Crystal  Symmetry  Functional  Harmonic mean of the directional hole effective masses [mₑ]
MoSeTe  P63mc  GLLB-SC  1.169